hexagonal SrAgGa [P-6m2] by DFT-r2SCAN → E_hull 59 meV/atom, E_coh 2.89 eV atom⁻¹, DOS at EF 0.57 per eV per atom, bare Sommerfeld coefficient 4.05 mJ/(mol K²), crystal density 5.70 g/cm^3